Compound & Space group & Functional & Result \\
\hline
Y2TeS & P63/mmc & BEEF-vdW & unit cell volume 200.8 Å³; number of formula units Z 2 \\
Ni4Pt5 & I4/mmm & r2SCAN+rVV10 & cell volume V (Z = 2) 238.0 Å³ \\
Mg7S5Se2 & R-3m & PBEsol & unit-cell volume (hexagonal axes, Z = 3) 762.2 Å³ \\
Pt5NiPd4 & P4/mmm & PET-OMat-S (machine-learned potential) & conventional cell volume (Z = 1) 149.7 Å³ \\
Re3WTe2S2Se4 & Pm & r2SCAN+rVV10 & volume of the unit cell 258.8 Å³; number of formula units Z 1 \\
TiTa2Cu & P4mm & MS-B86bl & cell volume (Z = 1) 64.31 Å³; volume per atom 16.08 Å³ \\
ordered GaSb0.75P0.25 & P-43m & PBEsol & cell volume (8 atoms) 210.1 Å³; volume per atom 26.26 Å³ \\
BaTiIrGa & F-43m & LDA & unit cell volume 296.7 Å³; number of formula units Z 4 \\